Computed values

## SrTeO4 (#60)
r2SCAN meta-GGA results
net magnetization: 0.0 Bohr magnetons per atom